First-principles data

According to HSE, a Te substitutional on Si (Te_Si) in amorphous Si2N2O (mean over sites) (remark: this method missed its lab check in oxides; a learned potential made the glass) has a vertical defect level above E_v, charge state +2 to +1 of 1.90 eV, an unrelaxed charge transition level, energy below E_CBM, +2 → +1 in the +2 geometry of 2.88 eV, a vertical defect level above E_v, charge state -1 to 0 of 1.93 eV and an unrelaxed charge transition level, energy below E_CBM, -1 → 0 in the -1 geometry of 2.75 eV.
At the HSE level, a C substitutional on Ge (C_Ge) in amorphous GeO2 (mean over sites) (remark: this method missed its lab check; a learned potential made the glass) shows a vertical defect level above E_v, charge state +1 to 0 of 3.30 eV and an unrelaxed charge transition level, energy below E_CBM, +1 → 0 in the +1 geometry of 1.89 eV.
At the HSE level, a Bi substitutional on Hf (Bi_Hf) in amorphous HfSiO4 (mean over sites) (remark: this method missed its lab check; a learned potential made the glass) shows a vertical defect level above E_v, charge state +1 to 0 of 4.12 eV, an unrelaxed charge transition level, energy below E_CBM, +1 → 0 in the +1 geometry of 1.80 eV, a vertical defect level above E_v, charge state 0 to -1 of 2.96 eV, an unrelaxed charge transition level, energy below E_CBM, 0 → -1 in the 0 geometry of 3.00 eV, a vertical defect level above E_v, charge state -1 to 0 of 0.13 eV and an unrelaxed charge transition level, energy below E_CBM, -1 → 0 in the -1 geometry of 5.81 eV.
According to HSE, a Cl interstitial (Cl_i) in amorphous TeO2 (mean over sites) (remark: this method missed its lab check; a learned potential made the glass) has a vertical defect level above E_v, charge state 0 to +1 of 0.21 eV, an unrelaxed charge transition level, energy below E_CBM, 0 → +1 in the 0 geometry of 3.69 eV, a vertical defect level above E_v, charge state 0 to -1 of 2.07 eV and an unrelaxed charge transition level, energy below E_CBM, 0 → -1 in the 0 geometry of 1.85 eV.
According to HSE, a P substitutional on O (P_O) in amorphous InGaZnO4 (mean over sites) (remark: this method missed its lab check; a learned potential made the glass) has a vertical defect level above E_v, charge state 0 to +1 of 0.64 eV, an unrelaxed charge transition level, energy below E_CBM, 0 → +1 in the 0 geometry of 2.07 eV, a vertical defect level above E_v, charge state -1 to 0 of 0.90 eV and an unrelaxed charge transition level, energy below E_CBM, -1 → 0 in the -1 geometry of 1.79 eV.
At the HSE level, Mo on Al's site in amorphous Al2O3 (mean over sites) (remark: this method missed its lab check; a learned potential made the glass; only 2 of 6 sites gave a value) shows a vertical defect level above E_v, charge state 0 to -1 of 6.26 eV and an unrelaxed charge transition level, energy below E_CBM, 0 → -1 in the 0 geometry of -0.77 eV.
At the HSE level, a H substitutional on N (H_N) in amorphous SiN1.333 (mean over sites) (remark: this method missed its lab check in oxides; a learned potential made the glass; only 3 of 6 sites gave a value) shows a vertical defect level above E_v, charge state +2 to +1 of 3.03 eV and an unrelaxed charge transition level, energy below E_CBM, +2 → +1 in the +2 geometry of 1.33 eV.
At the HSE level, a W substitutional on Hf (W_Hf) in amorphous Al2HfO5 (mean over sites) (remark: this method missed its lab check; a learned potential made the glass) shows a vertical defect level above E_v, charge state +2 to +1 of 3.79 eV, an unrelaxed charge transition level, energy below E_CBM, +2 → +1 in the +2 geometry of 1.94 eV, a vertical defect level above E_v, charge state +1 to +2 of 1.43 eV, an unrelaxed charge transition level, energy below E_CBM, +1 → +2 in the +1 geometry of 4.30 eV, a vertical defect level above E_v, charge state +1 to 0 of 4.78 eV and an unrelaxed charge transition level, energy below E_CBM, +1 → 0 in the +1 geometry of 0.95 eV.
At the HSE level, a Na interstitial (Na_i) in amorphous TiO2 (mean over sites) (remark: this method missed its lab check; a learned potential made the glass; only 1 of 6 sites gave a value) shows a vertical defect level above E_v, charge state 0 to +1 of 2.64 eV and an unrelaxed charge transition level, energy below E_CBM, 0 → +1 in the 0 geometry of 1.54 eV.
At the HSE level, a Cu interstitial (Cu_i) in amorphous ZnSnO3 (mean over sites) (remark: this method missed its lab check; a learned potential made the glass; only 3 of 6 sites gave a value; often inside a band) shows a vertical defect level above E_v, charge state +2 to +3 of -0.63 eV and an unrelaxed charge transition level, energy below E_CBM, +2 → +3 in the +2 geometry of 3.15 eV.
According to HSE, the N self-interstitial (N_i) in amorphous Si4N2O5 (mean over sites) (remark: this method missed its lab check in oxides; a learned potential made the glass; HSE06 spreads holes too much in silica) has a vertical defect level above E_v, charge state +1 to 0 of 2.95 eV, an unrelaxed charge transition level, energy below E_CBM, +1 → 0 in the +1 geometry of 2.50 eV, a vertical defect level above E_v, charge state 0 to -1 of 4.58 eV, an unrelaxed charge transition level, energy below E_CBM, 0 → -1 in the 0 geometry of 0.88 eV, a vertical defect level above E_v, charge state -1 to 0 of 1.31 eV and an unrelaxed charge transition level, energy below E_CBM, -1 → 0 in the -1 geometry of 4.11 eV.
At the HSE level, the N self-interstitial (N_i) in amorphous Al3NO3 (mean over sites) (remark: this method missed its lab check in oxides; a learned potential made the glass) shows a vertical defect level above E_v, charge state -1 to 0 of 0.72 eV, an unrelaxed charge transition level, energy below E_CBM, -1 → 0 in the -1 geometry of 3.78 eV, a vertical defect level above E_v, charge state -2 to -1 of 0.65 eV, an unrelaxed charge transition level, energy below E_CBM, -2 → -1 in the -2 geometry of 4.04 eV, a vertical defect level above E_v, charge state -3 to -2 of 1.31 eV and an unrelaxed charge transition level, energy below E_CBM, -3 → -2 in the -3 geometry of 3.26 eV.